Computed values

Calculations on AgAlO2 (space group P3m1) with HSE03 yield a unit cell volume of 42.82 Å³ and a number of atoms in the cell of 4.
With r²SCAN, we obtain for InPS4 (space group I-4) a volume of the unit cell (Z = 2) of 299.6 Å³.
With r2SCAN+SOC, we obtain for TaPt2 (space group Immm) a conventional cell volume (Z = 2) of 94.64 Å³.
Calculations on Ag4Zn2Al intermetallic (space group I4/mmm) with MACE-MPA-0 (machine-learned potential) (remark: doubtful: it relaxed to a cell whose proportions differ from the given one's by over 8%) yield a conventional cell volume (14 atoms) of 248.7 Å³.
With vdW-DF-cx, we obtain for FeTa2S6 (space group Cm) a conventional cell volume (18 atoms) of 321.5 Å³ and a volume per atom of 17.86 Å³.
Calculations on Sr2Lu2AgAuS6 (space group Amm2) with PBEsol yield a cell volume V (24 atoms) of 514.6 Å³.
Calculations on ScPdNi4 intermetallic (space group F-43m) with PET-OMat-S (machine-learned potential) yield a cell volume V of 310.6 Å³ and a number of formula units Z of 4.
Calculations on Ge2STe (space group P4/mmm) with PET-MAD-S 1.6 (machine-learned potential) yield a conventional cell volume of 94.39 Å³, a number of atoms in the cell of 4 and a volume per atom of 23.60 Å³.
Calculations on Cd2Al intermetallic (space group Cmmm) with vdW-DF-cx yield a cell volume of 240.2 Å³, a number of formula units Z of 4 and a volume per atom of 20.01 Å³.
With r²SCAN, we obtain for Ti5Si3 (pentatitanium trisilicide) (space group P6_3/mcm) a unit cell volume of 245.3 Å³ and a number of formula units Z of 2.
Calculations on Ba4Au8SnBiAs6 (space group I-42m) with r²SCAN yield a unit-cell volume of 972.8 Å³, a number of atoms in the cell of 40 and a volume per atom of 24.32 Å³.
With r2SCANh, we obtain for In15SnSi7O36(PO4) (space group Pm) a conventional cell volume (64 atoms) of 917.1 Å³ and a volume per atom of 14.33 Å³.